We ran r2SCAN on CsCl-type scandium antimonide (nonmagnetic calculation) and found that its density is 5.84 g/cm³, its cohesive energy is 3.96 eV per atom and its N(E_F) is 0.779 per eV per atom. When ScSb (Fm-3m) is measured, the cohesive energy is 774 kJ/mol (heats of formation).

When amorphous Ge23In18S59 is calculated with r²SCAN+rVV10 (remark: a learned potential made the glass), the density is 3.818 g/cm³, the Young's modulus is 32.363 GPa, the mean coordination number ⟨r⟩ is 3.147, the mean bond distance is 2.430 angstrom and the per-atom formation energy is -0.400 eV per atom.

When mullite-type YMn2O5 is calculated with r²SCAN+U, the density is 5.28 g/cm³ and the energy relative to competing phases is -46 meV atom⁻¹.

We ran r2SCAN on CsLaF4 in Pnma and found that its density is 5.31 g/cm³, its energy relative to competing phases is -11 meV atom⁻¹ and its cohesive energy is 5.34 eV per atom.

We ran rVV10 on C26H20N2O4Te4 in C2/c and found that its density is 2.304 g/cm³, its avg. NN distance r_NN is 1.249 angstrom, its a-axis length is 7.500 angstrom, its lattice parameter b is 8.745 angstrom, its lattice parameter c is 41.12 angstrom and its angle between the a and c axes of the conventional cell is 91.92 degrees.

When Al8SnO14 in C2/m is calculated with r2SCAN, the density is 3.99 g/cm³, the energy relative to competing phases is 92 meV atom⁻¹ and the cohesive energy is 6.15 eV per atom.

We ran r²SCAN+rVV10 on glassy In0.52Ga0.34W0.14O1.71 (remark: a learned potential made the glass) and found that its density is 6.429 g/cm³, its Young's modulus is 92.279 GPa, its average coordination number of the cations is 5.287, its mean bond distance is 2.035 angstrom and its per-atom formation energy is -1.946 eV per atom.

We ran r2SCAN on SrAgGa2Sn in Imm2 and found that its density is 6.45 g/cm³.

When ThRu2Ge2 in I4/mmm is calculated with r2SCAN, the density is 10.56 g/cm³, the energy relative to competing phases is -66 meV atom⁻¹, the cohesive energy is 6.00 eV per atom and the N(E_F) is 0.45 per eV per atom.

When TmFe3Si2 in Pmmn is calculated with r2SCAN, the density is 7.59 g/cm³, the energy relative to competing phases is 55 meV atom⁻¹ and the N(E_F) is 0.48 per eV per atom.

We ran r²SCAN+rVV10 on Ba2RhGe in R3m and found that its density is 5.17 g/cm³.

When Sr3Pd6Sn3AsP2 in Fmm2 is calculated with r2SCAN, the density is 7.320 g/cm³, the avg. NN distance r_NN is 2.658 angstrom, the a-axis length is 6.371 angstrom, the lattice parameter b is 19.13 angstrom, the lattice parameter c is 10.38 angstrom and the mean separation ⟨d⟩ between phosphorus and its 5 closest neighbors is 2.474 angstrom.